DFT results

Calculations on In$_3$Se$_4$ (Fd$\bar{3}$m) with r²SCAN yield a total magnetic moment per formula unit of 0.00 μB. With r²SCAN, we obtain for BaRu6O12 (P4/n) a total magnetic moment per formula unit of 0.00 μB.